First-principles data

Crystal	Space group	Functional	Result
hexagonal AlGaSc	#187	MS1	unit-cell volume 54.07 Å³; number of formula units Z 1
rhombohedral PbGe$_{9}$	#160	SCAN	unit cell volume (hexagonal axes, Z = 3) 739.0 Å³
orthorhombic Pt$_{2}$PdS$_{3}$	#36	DFT (PBE)	unit-cell volume (Z = 4) 440.7 Å³
monoclinic OsLi$_{3}$O$_{4}$	#13	DFT (r2SCAN)	volume of the unit cell 144.3 Å³; number of formula units Z 2; volume per atom 9.020 Å³
rhombohedral In$_{5}$NP$_{2}$As$_{2}$	#160	DFT (PBE)	unit cell volume (hexagonal axes, 30 atoms) 764.8 Å³; volume per atom 25.49 Å³
Hg5SSe3Te	Imm2	DFT (PBEsol)	volume of the unit cell 583.8 Å³; number of atoms in the cell 20
orthorhombic TiHfSi$_{4}$	#38	DFT (PBE)	conventional cell volume 184.6 Å³; number of formula units Z 2
Ba2La4SO7	R3m	DFT (PBEsol)	cell volume V (hexagonal axes, 42 atoms) 883.9 Å³
Be3ZnCd2S4Se2	P1	hybrid DFT (HSE06)	volume of the conventional unit cell 230.6 Å³; number of atoms in the cell 12
Cs3Sb7	R3m	HSEsol	cell volume (hexagonal axes, 30 atoms) 1494 Å³
tetragonal NiCo$_{3}$	#139	SevenNet-0 (machine-learned potential)	unit cell volume 174.4 Å³; number of formula units Z 4
BaMgSe2O7	Ama2	DFT (r2SCAN)	unit cell volume (Z = 4) 576.4 Å³; volume per atom 13.10 Å³
hexagonal ReMoTe$_{4}$	#187	PBE+D3(BJ)	unit cell volume 145.3 Å³; number of formula units Z 1
trigonal potassium metaaluminate	#164	SevenNet-0 (machine-learned potential)	unit cell volume 46.77 Å³; number of atoms in the cell 4; volume per atom 11.69 Å³
rhombohedral AlGa$_{3}$BN$_{5}$	#160	PET-MAD-S 1.6 (machine-learned potential)	unit cell volume (hexagonal axes) 303.6 Å³; number of atoms in the cell 30
trigonal Cd$_{2}$KRbP$_{2}$	#164	DFT (PBEsol)	volume of the conventional unit cell 169.4 Å³; number of atoms in the cell 6; volume per atom 28.23 Å³
monoclinic Al$_{7}$P$_{4}$As$_{3}$	#8	GFN1-xTB (tight binding)	unit cell volume (Z = 2) 600.6 Å³
monoclinic Ni$_{2}$Pt$_{3}$Mn	#10	DFT (PBEsol)	cell volume V (12 atoms) 157.7 Å³
Rh5Ag	Cmmm	DFT (r2SCAN)	cell volume 171.3 Å³; number of formula units Z 2; volume per atom 14.27 Å³
monoclinic LuLi$_{3}$Cl$_{6}$	#5	DFT (r2SCAN)	unit cell volume 434.4 Å³; number of atoms in the cell 20; volume per atom 21.72 Å³
monoclinic MoCeO$_{4}$Cl	#7	DFT (PBE)	unit-cell volume 448.6 Å³; number of atoms in the cell 28
orthorhombic GaAl$_{3}$N$_{2}$P$_{2}$	#35	PET-OMat-S (machine-learned potential)	conventional cell volume 244.6 Å³; number of formula units Z 2
Heusler HfPd2Al	Fm-3m	DFT (r2SCAN)	cell volume 259.4 Å³; number of atoms in the cell 16
monoclinic Zn$_{4}$PF$_{5}$	#3	r2SCAN+rVV10	volume of the unit cell 1066 Å³; number of formula units Z 8
cubic BiPt$_{24}$Ni$_{7}$	#221	DFT (r2SCAN)	cell volume (Z = 1) 473.3 Å³
orthorhombic TiY$_{2}$N$_{3}$	#71	DFT (r2SCAN)	volume of the conventional unit cell (12 atoms) 153.0 Å³
BaSb2O6	P-31m	DFT (r2SCAN)	unit cell volume (9 atoms) 142.5 Å³
cubic FeCo	#221	rSCAN	unit cell volume 22.75 Å³; number of atoms in the cell 2; volume per atom 11.38 Å³
rhombohedral AlTi$_{3}$Ni$_{3}$Ru	#160	DFT (r2SCAN)	cell volume (hexagonal axes, Z = 3) 325.7 Å³
ScTiN2	Pmmn	PET-MAD-S 1.6 (machine-learned potential)	unit cell volume 82.87 Å³; number of atoms in the cell 8; volume per atom 10.36 Å³
trigonal ZrSi$_{4}$C$_{3}$Ge$_{2}$	#156	rVV10	volume of the conventional unit cell 151.6 Å³; number of formula units Z 1
orthorhombic Sn$_{3}$SiO$_{8}$	#71	r2SCAN+rVV10	conventional cell volume (24 atoms) 261.5 Å³